r2SCAN meta-GGA run on Cu2Na (P6/mmm, No. 191) finished: bulk modulus B = 34 GPa
MACE-MPA-0 (machine-learned potential) run on Bi2AuAg (Immm, No. 71) finished: bulk modulus B = 53 GPa